First-principles data

* NbRh in No. 51: PET-MAD-S 1.6 (machine-learned potential) cell volume 188.2 Å³, number of atoms in the cell 12
* CdInF5 in No. 15: r2SCAN cell volume V 439.9 Å³, number of atoms in the cell 28
* YAgSeTe in R-3m: MACE-MPA-0+D3(BJ) (machine-learned potential) unit cell volume (hexagonal axes, 24 atoms) 635.4 Å³
* Ca2ScNbO6 in Fm-3m: PBEsol volume of the unit cell (40 atoms) 506.8 Å³, volume per atom 12.67 Å³
* MgMnB24C4 in Imm2: r2SCAN unit cell volume (60 atoms) 435.0 Å³
* Tm5In3 in P63/mcm: r2SCAN unit-cell volume (Z = 2) 441.4 Å³
* Ca3PuN4 in No. 12: r2SCAN unit cell volume 466.6 Å³, number of formula units Z 4
* Cs3FeF5 in No. 123: r2SCAN+U unit cell volume (9 atoms) 190.9 Å³